First-principles data

Task: estimate the r2SCAN+U result for BFe2LiO5 (#55).
Answer: largest atomic moment 3.95 μB, magnetisation 0.00 T and lead of parallel spins over the best other order -107 meV per magnetic atom